DFT results

ZnBe2N2 (space group I4/mmm) / HSE06 / computed band gap 3.02 eV